Calculated properties

1. Pb2CdSnTe4 [Cmmm]: GGA-PBEsol atomic volume 31.3 A^3/atom
2. YPtSb(110) grown on trigonal SiO₂(011̄1): r²SCAN+rVV10 W_sep 1.48 J m-2, shortest interfacial contact distance 2.15 Å, interface dipole Δ -0.476 eV
3. K3NaMg2Si2O8 [Pca21]: r²SCAN+rVV10 ρ 2.82 g cm⁻³, energy above the convex hull of competing phases 5 meV atom⁻¹, crystal binding energy relative to isolated atoms 5.20 eV/atom
4. Ca₃SnO(110) on ZnTe(110): r²SCAN+rVV10 with HSE06 band edges valence band offset of Ca₃SnO with respect to ZnTe 1.59 eV, conduction band offset of Ca₃SnO with respect to ZnTe -0.208 eV